Calculated properties

r2SCAN run on Ag10SbPS8 (Cm, monoclinic) finished: volume of the unit cell = 832.1 Å³, number of formula units Z = 2
r2SCAN+rVV10 run on C13H19NO5 (P21, monoclinic) finished: volume of the unit cell = 640.7 Å³, number of formula units Z = 2
PBEsol run on Cs2AgScBr6 (Fm-3m) finished: volume of the unit cell = 1276 Å³, number of formula units Z = 4, volume per atom = 31.90 Å³
PBEsol run on MgCoSb (F-43m, cubic) finished: volume of the unit cell (12 atoms) = 213.4 Å³, volume per atom = 17.78 Å³
PBEsol run on Nb3MnFe2 (P4/mmm, tetragonal) finished: volume of the unit cell (6 atoms) = 83.59 Å³
rev-vdW-DF2 run on Al2SeS (P-6m2) finished: volume of the unit cell = 187.6 Å³, number of atoms in the cell = 8
LDA run on BaAu4Bi4 (I4/m, tetragonal) finished: volume of the unit cell = 476.0 Å³, number of atoms in the cell = 18
r2SCAN run on Nd6Mg20In3 (R-3m) finished: volume of the unit cell (hexagonal axes, Z = 3) = 2198 Å³
PBE run on Ba2ZrSnO6 (P4/mmm, tetragonal) finished: volume of the unit cell (10 atoms) = 149.2 Å³
vdW-DF3-opt2 run on Ga2AlInN2As2 (Pm, monoclinic) finished: volume of the unit cell = 139.3 Å³, number of formula units Z = 1
r2SCAN+rVV10 run on Ni4MgSb (C2/m, monoclinic) finished: volume of the unit cell = 152.8 Å³, number of formula units Z = 2, volume per atom = 12.74 Å³
r2SCAN+U run on CeYAl2O6 (Imm2, orthorhombic) finished: volume of the unit cell (Z = 2) = 209.4 Å³
PBEsol run on Cu3AgGe2S6 (P1) finished: volume of the unit cell (Z = 1) = 227.0 Å³, volume per atom = 18.92 Å³
PET-OMAD-S (machine-learned potential) run on Cd2ZnSTe2 (Imm2, orthorhombic) finished: volume of the unit cell (Z = 2) = 344.3 Å³
HSE06 run on Ca6Pd5RhF24 (P-1, triclinic) finished: volume of the unit cell (36 atoms) = 504.0 Å³
r2SCAN run on Ta2WMoP4 (P-6m2) finished: volume of the unit cell (8 atoms) = 120.6 Å³